[DFT (r2SCAN)] Pt7Ag (space group Fm-3m): zz component of the Ag electric-field-gradient tensor in its principal axis system = 0.00 ×10²¹ V/m²